Rh₃Co₃Al₂ (Pm, no. 6)
functional: DFT (r2SCAN)
remark: doubtful: the cell isn't fully relaxed; another spin order may be lower
net moment per formula unit: 6.47 μB

W₂TeSe₃ (P-6m2, no. 187)
functional: HSE06+D3
net moment per formula unit: 0.00 μB

Ba₂UO₂Br₂F₄ (C2/m, no. 12)
functional: DFT (r2SCAN)
net moment per formula unit: 0.00 μB

Zr4InN2 (P63/mmc)
functional: DFT (r2SCAN)
net moment per formula unit: 0.00 μB

PaPtP (P-6m2, no. 187)
functional: DFT (r2SCAN)
net moment per formula unit: 0.00 μB

PdGeS₃ (Pmma, no. 51)
functional: r²SCAN+rVV10
net moment per formula unit: 0.00 μB

Ti₂I₅Br (Cm, no. 8)
functional: rVV10
remark: another spin order may be lower
net moment per formula unit: 2.0 μB

Nb₄C₅ (Pm, no. 6)
functional: DFT (r2SCAN)
net moment per formula unit: 0.00 μB

TlHoTe₄ (P4/nbm, no. 125)
functional: DFT (r2SCAN)
remark: 4f moments left out
net moment per formula unit: 0.00 μB

double perovskite Ba₂MoNiO₆
functional: DFT (PBEsol)
remark: not the ground state
net moment per formula unit: 2.0 μB

NaCa₂CeO₄ (I4/mmm, no. 139)
functional: r²SCAN+U
net moment per formula unit: 0.00 μB

Co3Zn (R-3m)
functional: DFT (r2SCAN)
remark: another spin order may be lower
net moment per formula unit: 5.30 μB

WVS₄ (P-3m1, no. 164)
functional: r²SCAN+rVV10
remark: another spin order may be lower
net moment per formula unit: 0.93 μB

TlAsO₃ (P-31m, no. 162)
functional: hybrid DFT (HSE06)
net moment per formula unit: 0.00 μB

La₃Ag₃Al₂ (Cm, no. 8)
functional: DFT (r2SCAN)
net moment per formula unit: 0.00 μB

AlCrP₂O₂N₄ (Cm, no. 8)
functional: DFT (r2SCAN)
net moment per formula unit: 0.00 μB

NaMnO₂ (P-1, no. 2)
functional: DFT (PBE)
net moment per formula unit: 0.00 μB

AcTeBr (Pnma, no. 62)
functional: r²SCAN+D4
net moment per formula unit: 0.00 μB

YCo₂SiAs (Fmm2, no. 42)
functional: optB86b-vdW
remark: another spin order may be lower
net moment per formula unit: 1.09 μB

alpha-ThCl₄
functional: r²SCAN+D4
net moment per formula unit: 0.00 μB

AgCuGeSe3 (Cc)
functional: hybrid DFT (HSE06)
net moment per formula unit: 0.00 μB

Mn3Sb8 (C2/c)
functional: DFT (r2SCAN)
net moment per formula unit: 10.99 μB

Cs2Mg2S3 (C2/m)
functional: r²SCAN+rVV10
net moment per formula unit: 0.00 μB

NaLiTe (F-43m)
functional: r²SCAN+rVV10
net moment per formula unit: 0.00 μB